Simulation summary

Formula, Space group, Functional, Result
CaMnPa2O8, "Cmmm, No. 65", r2SCAN, "sizes of spin moments (with spin-orbit coupling, Mn) 2.58 μB"
TlCo2CrCl8, R-3, r2SCAN+U+rVV10, "sizes of spin moments (with spin-orbit coupling, Co) 2.55 μB; sizes of spin moments (with spin-orbit coupling, Cr) 2.71 μB; net spin moment (with spin-orbit coupling) 3.00 μB per formula unit"
Rb3U2TiS6, "C2/m, No. 12", r2SCAN+rVV10, "sizes of spin moments (with spin-orbit coupling, U) 2.18 μB; sizes of spin moments (with spin-orbit coupling, Ti) 1.27 μB; net spin moment (with spin-orbit coupling) 6.77 μB per formula unit"
TaMnB4, "P6/mmm, No. 191", r2SCAN, "sizes of spin moments (with spin-orbit coupling, Mn) 2.89 μB; net spin moment (with spin-orbit coupling) 2.87 μB per formula unit"
Pd2PtAg2, R-3m, r2SCAN, "sizes of spin moments (with spin-orbit coupling, Pd) 0.15 μB; sizes of spin moments (with spin-orbit coupling, Pt) 0.19 μB; net spin moment (with spin-orbit coupling) 0.47 μB per formula unit"
Ni4SnSe8, "F-43m, No. 216", r2SCAN, "sizes of spin moments (with spin-orbit coupling, Ni) 0.66 μB"
CuCrTeO6, "P42nm, No. 102", r2SCAN+U, "sizes of spin moments (with spin-orbit coupling, Cu) 0.98 μB; sizes of spin moments (with spin-orbit coupling, Cr) 2.25 μB; net spin moment (with spin-orbit coupling) 1.00 μB per formula unit"
Li4CrSnO6, "C2, No. 5", r2SCAN+U, "sizes of spin moments (with spin-orbit coupling, Cr) 1.69 μB; net spin moment (with spin-orbit coupling) 2.00 μB per formula unit"
Hf3Zr3FeAl2, "P-62m, No. 189", r2SCAN, "sizes of spin moments (with spin-orbit coupling, Fe) 1.43 μB"
Cs2NaPuF6, "Fm-3m, No. 225", r2SCAN, "sizes of spin moments (with spin-orbit coupling, Pu) 4.20 μB; net spin moment (with spin-orbit coupling) 4.85 μB per formula unit"
Ta2MnRu5B2, "P4/mbm, No. 127", r2SCAN, "sizes of spin moments (with spin-orbit coupling, Mn) 3.28 μB; net spin moment (with spin-orbit coupling) 2.77 μB per formula unit"
CoIr5Al4, "P4/mmm, No. 123", r2SCAN, "sizes of spin moments (with spin-orbit coupling, Co) 2.20 μB"